formula & space group & method & result \\
\hline
SnPtTe$_4$ & Imma, orthorhombic & DFT (PBEsol) & lowest optical phonon frequency at Γ (imaginary shown as negative) 25.39 cm-1; average linear CTE at 300 K 1.261 10⁻⁶/K; macroscopic Grüneisen parameter at 300 K 0.066; molar heat capacity at constant pressure and 300 K 147.72 J/(mol K); entropy S at T = 298.15 K 272.76 J/(mol K) \\
Ca$_2$Ag$_{17}$ & R$\bar{3}$m, rhombohedral & r2SCAN meta-GGA & distance to the convex hull 18 meV per atom; cohesive energy 2.87 eV/atom; density of states at the Fermi level 0.27 per eV per atom; bare electronic specific heat coefficient γ 12.0 mJ/(mol K²); density 8.57 g cm⁻³ \\
NaAg$_3$S$_2$ & Fd$\bar{3}$m, cubic & r2SCAN meta-GGA & C$_v$(50 K) 70.8 J/(mol K); C$_v$(100 K) 108.6 J/(mol K); C$_v$(200 K) 135.6 J/(mol K); C$_v$(298 K) 142.8 J/(mol K); C$_v$(600 K) 147.6 J/(mol K); C$_v$(1000 K) 148.8 J/(mol K) \\
K$_2$CePaS$_4$ & P2/m, monoclinic & r2SCAN+rVV10 & distance to the convex hull 53 meV per atom; cohesive energy 5.09 eV/atom; density of states at the Fermi level 0.41 per eV per atom; bare electronic specific heat coefficient γ 7.68 mJ/(mol K²); density 4.43 g cm⁻³; formation energy per atom including spin-orbit coupling -1.914 eV/atom \\